Task: estimate the DFT-r2SCAN result for Cr2AlC (R-3m).
Answer: unit-cell volume (hexagonal axes) 142.4 Å³ and number of formula units Z 3

Task: estimate the DFT-r2SCAN result for NiO18V11 (P1).
Answer: unit-cell volume 297.6 Å³, number of formula units Z 1 and volume per atom 9.920 Å³

Task: estimate the r2SCAN+rVV10 result for Ag2CaO4Sn (C2/c).
Answer: unit-cell volume (Z = 4) 478.1 Å³

Task: estimate the DFT-PBEsol result for GeO12Se4Ti (P-1).
Answer: unit-cell volume 268.8 Å³ and number of atoms in the cell 18

Q: What does DFT-r2SCAN give for RuSe2Y3 (Immm)?
A: The unit-cell volume is 289.2 Å³, the number of atoms in the cell is 12 and the volume per atom is 24.10 Å³.

Q: What does DFT-r2SCAN give for Ge2Si2TaTi (F222)?
A: The unit-cell volume is 361.8 Å³, the number of atoms in the cell is 24 and the volume per atom is 15.07 Å³.

Q: What does MACE-MPA-0 (machine-learned potential) give for rhombohedral GeSe?
A: The unit-cell volume (hexagonal axes, 6 atoms) is 141.1 Å³.

Task: estimate the DFT-HSE06 result for InGa7Sb8 (F-43m).
Answer: unit-cell volume 1900 Å³, number of formula units Z 4 and volume per atom 29.69 Å³